r2SCAN meta-GGA predicts that CaCrFKO₄ (C2/c, monoclinic) has a decomposition energy ΔEd (compound minus competing phases) of 33 meV/atom.
r2SCAN+rVV10 predicts that C₁₁H₁₉N₄O₄P (P1̄, triclinic) has an effective mass of electrons at an angle of 6° to the crystallographic b axis of 10 m_e.
r2SCAN meta-GGA predicts that NiRhCu2 (P4mm) has a nearest-neighbour bond length d(Ni–Cu) of 2.49 Å, a nearest-neighbour spacing d(Cu–Cu) of 2.50 Å and a nearest-neighbour bond length d(Ni–Rh) of 2.53 Å.
r2SCAN meta-GGA predicts that Cu₂Pt₅ (C2/c, monoclinic) has a Pt-5d N(EF) per eV per Pt atom of 1.03 and a Cu-3d N(EF) per eV per Cu atom of 0.32.
r2SCAN meta-GGA predicts that SrCaZnP2 (Cmc21) (at 300 K) has a lattice contribution to the thermal conductivity along a within one grain of size 100 nm of 2.9 W/mK, a b-axis κph within one 100 nm crystallite of 1.6 W/mK and an intragrain lattice thermal conductivity along c for a grain size of 100 nm of 2.0 W/mK.
r2SCAN+rVV10 with HSE06 band edges gives the ZrSeS/palladium diselenide vdW heterojunction a conduction band discontinuity ΔEc (positive if higher in the top layer) of -1.080 eV.
BEEF-vdW gives a neutral Ta-site vacancy (VTa) in Fe₄ScTa (F4̄3m, cubic) (24-site supercell, all Δμ = 0 relative to the elemental phases) (remark: doubtful: it includes the strain energy of another functional's geometry) a defect formation energy of 2.9 eV.
r2SCAN meta-GGA predicts that CuMg₃Ni₂ (Cmmm, orthorhombic) has a 450 nm reflectance of 62 %, a 550 nm reflectance of 56 %, a 633 nm reflectance of 57 % and a 650 nm reflectance of 58 %.
PET-OMAD-S (machine-learned potential) gives PtSi₂ (Fm3̄m, cubic) a cell volume per atom of 16 A^3/atom.
r2SCAN meta-GGA gives Fe5B2 (Cmmm) an average net Bader charge per Fe atom of 0.22 e and an average net Bader charge per B atom of -0.56 e.
r2SCAN+rVV10 with HSE06 band edges predicts that a Cl-site vacancy (VCl) in C₈H₁₄ClGaN₆S₂ (P1̄, triclinic) has a 0–0 transition energy for hole capture starting from charge state 0 of 1.23 eV, a lattice relaxation energy for hole capture by the 0 charge state of 0.30 eV, an average phonon energy for hole capture in charge state 0 of 119 meV, a classical nonradiative hole-trapping barrier (defect charge 0 before capture) of 0.71 eV, a luminescence band maximum for radiative capture of a hole by the defect with charge 0 of 0.93 eV and a PL band width W(300 K) for hole capture by the 0 state of 0.45 eV.
r2SCAN meta-GGA gives Ca₂In₂Mg₂N (I4₁/amd, tetragonal) a bulk resistivity times mean free path along the axis where the product is largest of 51.8 ×10⁻¹⁶ Ω m².
r2SCAN+rVV10 with HSE06 band edges gives Pm-3n V3Ge(110) on Fm-3m BaO(100) (remark: this method failed a lab check: a barrier's change between two metals on one substrate) an Ec − EF at the interface of 0.17 eV and an EF − Ev at the interface of 3.05 eV.
r2SCAN+rVV10 predicts that BiClMnSe₂ (C2/m, monoclinic) has a density-of-states mass of conduction electrons of 0.43 m_e, an electron effective density of states (Nc) at 300 K of 7.1e+18 per cm³, a ΔE to next CB (same spin) of 0.43 eV, a valence-band hole effective mass of 0.70 m_e, a hole DOS effective mass of 1.8 m_e and a valence-band effective DOS at 300 K of 5.9e+19 per cm³.
HSE06 hybrid DFT predicts that a H-site vacancy (VH) in hydrogenated amorphous silicon, with 10% H (average over sites) (remark: this method missed its lab check in oxides; a learned potential made the glass) has an E_vert(0→-1) referenced to the valence band maximum of 1.14 eV and an Ec − E_vert(0→-1) of 0.32 eV.
r2SCAN meta-GGA gives Ba₂N₃P (P1̄, triclinic) (300 K) a lattice contribution to the thermal conductivity parallel to a of 1.5 W/mK, a lattice contribution to the b-axis thermal conductivity of 1.9 W/mK and a κph ∥ c of 1.8 W/mK.
r2SCAN meta-GGA predicts that Co₃IrNi₃ (P6₃/m, hexagonal) has a total magnetic moment per atom of 1.3 μB/atom.
HSE06 hybrid DFT gives the Mg–Si complex (MgZr–SiZr) in m-O₂Zr a metastable (2-/1-) thermodynamic transition level above the valence band edge of 1.29 eV and a metastable (2-/1-) thermodynamic transition level below the conduction band edge of 3.91 eV.
HSE06 hybrid DFT gives Hf2ON2 (Cmc21) a calculated smallest valence-to-conduction band separation at the same k-point of 4.56 eV, a density ρ of 6.62 g cm⁻³ and a decomposition energy ΔEd (compound minus competing phases) of 232 meV/atom.
r2SCAN+rVV10 predicts that C₁₈H₃₄Ge₄S₂ (P1̄, triclinic) has a Vzz(S) of 16.9 ×10²¹ V/m², an electric field gradient asymmetry η at the sulfur nucleus of 0.54, a magnitude of the S quadrupole coupling constant of 28.3 MHz and a frequency of the uppermost S NQR line of 14.8 MHz.
r2SCAN meta-GGA gives Sr5YIn6 (Immm) an optical dielectric constant (real part, 633 nm) of -6.7 and an Im(ε) at 633 nm of 17.
r2SCAN+rVV10 predicts that demicheleite-(Cl) (BiClS) (Pnma, orthorhombic) has an average on-site force constant of Bi of 113 N/m, an average on-site force constant of S of 121 N/m and an average on-site force constant of Cl of 40 N/m.
HSE06 hybrid DFT gives the (100) surface of YTe2 (P4/nmm) (11.0 Å film) a calculated Eg of 0.0 eV.
r2SCAN meta-GGA predicts that AlMgPt₂Sr₂ (Ibam, orthorhombic) has a magnitude of the Mg quadrupole coupling constant of 1.92 MHz, a frequency of the uppermost Mg NQR line of 0.520 MHz, a Vzz(Al) of 0.35 ×10²¹ V/m², a magnitude of the Al quadrupole coupling constant of 1.23 MHz and a frequency of the uppermost Al NQR line of 0.356 MHz.